{"compound": "KFeGaF₆", "space_group": "C2/c, monoclinic", "method": "r²SCAN+U", "unit cell volume (36 atoms) [Å³]": 556.2}
{"compound": "antiperovskite Sr3SnO", "space_group": "Pm-3m", "method": "DFT-PBE", "unit cell volume [Å³]": 139.0, "number of atoms in the cell": 5, "volume per atom [Å³]": 27.80}
{"compound": "Fe₂MoO₆", "space_group": "P4₂/mnm, tetragonal", "method": "r²SCAN+U", "conventional cell volume [Å³]": 191.9, "number of formula units Z": 2}
{"compound": "RbCsSe", "space_group": "P4/nmm, tetragonal", "method": "AM05", "volume of the unit cell [Å³]": 259.8, "number of formula units Z": 2}
{"compound": "Chevrel-phase ThMo₆S₈", "method": "DFT (r2SCAN)", "unit cell volume (hexagonal axes) [Å³]": 826.2, "number of atoms in the cell": 45}
{"compound": "RbNaMgO₂", "space_group": "C2/c, monoclinic", "method": "DFT (r2SCAN)", "volume of the unit cell [Å³]": 316.2, "number of formula units Z": 4}
{"compound": "In₆AlP₃As₄", "space_group": "R3m, rhombohedral", "method": "mBEEF", "unit cell volume (hexagonal axes) [Å³]": 886.2, "number of atoms in the cell": 42}
{"compound": "PbMn₂Cl₆", "space_group": "P-31m, trigonal", "method": "hybrid DFT (HSE06)", "unit cell volume [Å³]": 235.2, "number of atoms in the cell": 9}
{"compound": "ZrPtCu2", "space_group": "P4/mmm", "method": "BLYP", "cell volume V (Z = 1) [Å³]": 66.68, "volume per atom [Å³]": 16.67}
{"compound": "tantalum trisulphide", "space_group": "Pnma, orthorhombic", "method": "vdW-DF3-opt2", "unit cell volume [Å³]": 286.7, "number of atoms in the cell": 16}
{"compound": "strontium monotelluride", "space_group": "P6₃/mmc, hexagonal", "method": "DFT (r2SCAN)", "conventional cell volume [Å³]": 152.6, "number of atoms in the cell": 4}
{"compound": "Ta₂Te₃", "space_group": "C2/m, monoclinic", "method": "DFT (LDA)", "unit-cell volume (20 atoms) [Å³]": 497.6}